First-principles data

- CaY2ZnAl2Hf2O12 (I-42d): r2SCAN+U, at the ground state's structure estimated energy separation from the Ce³⁺ 5d state to the conduction band minimum 0.61 eV
- NaAcN2H2 (C2/m): PBEsol, at the ground state's structure estimated energy separation from the Ce³⁺ 5d state to the conduction band minimum -0.47 eV
- LiGd$_{2}$SiB$_{3}$O$_{10}$ (P$\bar{1}$, no. 2): r2SCAN+U, at the ground state's structure estimated energy separation from the Ce³⁺ 5d state to the conduction band minimum 0.66 eV
- LuAlO$_{3}$ (P6$_{3}$cm, no. 185): r2SCAN+U, at the ground state's structure estimated energy separation from the Ce³⁺ 5d state to the conduction band minimum -0.04 eV
- CsYSiS$_{4}$ (P2$_{1}$2$_{1}$2$_{1}$, no. 19): PBEsol, at the ground state's structure estimated energy separation from the Ce³⁺ 5d state to the conduction band minimum 0.62 eV